Calculated properties

## IrPt3 in Pmmm, #47
DFT-PBEsol results
unit cell volume (Z = 1): 59.10 Å³
volume per atom: 14.78 Å³

## Co2WSi2 in I4/mmm, #139
r2SCAN+rVV10 results
unit-cell volume: 120.4 Å³
number of formula units Z: 2

## ThReB4 in Cmmm, #65
MACE-MPA-0 (machine-learned potential) results
volume of the conventional unit cell: 268.0 Å³
number of atoms in the cell: 24

## calcite-type CoCO3
optB88-vdW results
unit cell volume (hexagonal axes, 30 atoms): 280.2 Å³
volume per atom: 9.340 Å³